Formula, Space group, Method, Remark, Result
LuScH₂O₂Se₂, No. 6, r²SCAN, -, unit-cell volume (Z = 1) 121.2 Å³
Cs2MnTe2, Ibam, r²SCAN+rVV10, -, unit-cell volume (Z = 4) 855.4 Å³; volume per atom 42.77 Å³
ZnWN2, P63mc, r²SCAN, -, unit-cell volume (8 atoms) 84.08 Å³
Ba₂BiInS₅, No. 36, PET-OMat-S+D3(BJ) (machine-learned potential), -, unit-cell volume (Z = 4) 973.0 Å³
Ag₅CuF₈, No. 82, r²SCAN, -, unit-cell volume (Z = 2) 366.0 Å³
ordered Cd₀.₅Zn₀.₅Te, No. 123, r²SCAN, -, unit-cell volume 103.5 Å³; number of atoms in the cell 4
rocksalt gallium nitride, No. 225, HSE, -, unit-cell volume (8 atoms) 74.57 Å³; volume per atom 9.321 Å³
Th₃In₅, No. 63, GGA-PBEsol, -, unit-cell volume 856.7 Å³; number of formula units Z 4
WCrO6, Amm2, GGA-PBEsol, doubtful, unit-cell volume 214.1 Å³; number of atoms in the cell 16
Bi₃Se₄Br, No. 12, SevenNet-l3i5+D3(BJ) (machine-learned potential), -, unit-cell volume 903.1 Å³; number of atoms in the cell 32; volume per atom 28.22 Å³
TaTi₃Sb₂P₂, No. 156, r²SCAN, -, unit-cell volume (8 atoms) 145.1 Å³
InTe, P63/mmc, PBE+D2, -, unit-cell volume (Z = 4) 274.9 Å³; volume per atom 34.36 Å³
fcc silver, -, DFT-LDA, -, unit-cell volume (4 atoms) 64.30 Å³
ZnNiP, No. 129, r²SCAN, -, unit-cell volume 78.08 Å³; number of formula units Z 2
AgCu₂Al₂, No. 127, EAM (force field), -, unit-cell volume 155.4 Å³; number of atoms in the cell 10
Na₃O(NO₂), No. 113, r²SCAN, -, unit-cell volume 186.9 Å³; number of formula units Z 2
NiHf2N3, C2/m, r²SCAN, -, unit-cell volume (24 atoms) 305.3 Å³
CuCr2S4, P2/m, GGA-PBEsol, -, unit-cell volume 109.9 Å³; number of atoms in the cell 7; volume per atom 15.71 Å³
ordered Mg₀.₅Zn₀.₅F₂, No. 109, SevenNet-l3i5 (machine-learned potential), -, unit-cell volume 282.4 Å³; number of atoms in the cell 24; volume per atom 11.77 Å³
cubic aluminum arsenide, -, PBEsol+D3, -, unit-cell volume (Z = 4) 183.7 Å³
WSb₇Te₁₆F₄₈, No. 1, r²SCAN+rVV10, -, unit-cell volume 1337 Å³; number of formula units Z 1
Sn₄SCl₆, No. 44, HSEsol, -, unit-cell volume 578.2 Å³; number of formula units Z 2
ordered CaZn₀.₅Cd₀.₅As₀.₇₅P₀.₂₅, No. 6, r²SCAN, -, unit-cell volume (12 atoms) 287.8 Å³
RuNiP, No. 216, HSE, -, unit-cell volume (12 atoms) 150.4 Å³
SrCd₃O₄, No. 221, MACE-MPA-0 (machine-learned potential), -, unit-cell volume 116.5 Å³; number of atoms in the cell 8; volume per atom 14.56 Å³
TiVO₄, No. 47, GGA-PBE, -, unit-cell volume 124.4 Å³; number of atoms in the cell 12
CuPt-ordered InGaSb2, R3m, CHGNet 0.3.0 (machine-learned potential), -, unit-cell volume (hexagonal axes) 397.6 Å³; number of formula units Z 3
Li₂ZnSiSe₄, No. 7, r²SCAN, -, unit-cell volume 365.1 Å³; number of atoms in the cell 16; volume per atom 22.82 Å³
Rb₁₆Hg₇MnF₃₂, No. 123, r²SCAN0, -, unit-cell volume 1116 Å³; number of formula units Z 1
Ba₃SnTi₂O₉, No. 65, GGA-PBEsol, -, unit-cell volume 392.4 Å³; number of atoms in the cell 30
Ni₇B₃, No. 186, GGA-PBEsol, -, unit-cell volume (Z = 2) 177.6 Å³
perovskite barium zirconium sulfide, -, PET-OMat-S (machine-learned potential), -, unit-cell volume 508.1 Å³; number of atoms in the cell 20